ZnSiAsP in I212121 by DFT (r2SCAN) => EPC constant λ at an n-type doping level of 0.1 electrons/atom (r2SCAN) 0.69, ω<sub>log</sub> (r2SCAN, electron doping of 0.1 e/atom) 15.7 meV, anisotropic T<sub>c</sub> at a doping of 0.1 electrons per atom (r2SCAN) 5.4 K, r2SCAN-calculated critical temperature for superconductivity at an electron doping level of 0.1 per atom 5.3 K